Calculated properties

[DD-RSH-CAM with spin-orbit coupling] Cu2SiS3 (No. 36): calculated lowest direct band-to-band transition energy minus band gap in DD-RSH-CAM = 0.26 eV